formula, symmetry, functional, result
6H-TiBaO3, -, r2SCAN meta-GGA, volume of the conventional unit cell 396.3 Å³; number of atoms in the cell 30
NaKRbSb, P63mc, HSE06 hybrid DFT, unit-cell volume 318.8 Å³; number of formula units Z 2; volume per atom 39.85 Å³
Fe7ZnSi4O16, P21/c, r2SCAN+U, unit cell volume 616.6 Å³; number of atoms in the cell 56
GaPdAg3O4, P2/m, r2SCAN meta-GGA, unit cell volume (Z = 3) 358.0 Å³
RaLi2SiSe4, I-42m, HSE06 hybrid DFT, unit cell volume 417.7 Å³; number of formula units Z 2; volume per atom 26.10 Å³
α-GaAgO2, R-3m, r2SCAN+rVV10, "cell volume V (hexagonal axes, 12 atoms) 142.1 Å³; volume per atom 11.84 Å³"
IrMnTi2, P4/mmm, DFT (PBEsol), unit cell volume (4 atoms) 54.19 Å³
GaBP2, Pmc21, DFT (PBE), cell volume V (Z = 2) 126.7 Å³
alpha-Ga2O3, R-3c, DFT-LDA, unit-cell volume (hexagonal axes) 287.1 Å³; number of atoms in the cell 30
MoPb2O5, C2/m, r2SCAN meta-GGA, volume of the unit cell (32 atoms) 559.7 Å³; volume per atom 17.49 Å³
B33 PtHf, -, DFT (PBEsol), volume of the conventional unit cell (Z = 4) 146.5 Å³
InNi2IrC, P4/mmm, DFT-LDA, cell volume 59.96 Å³; number of atoms in the cell 5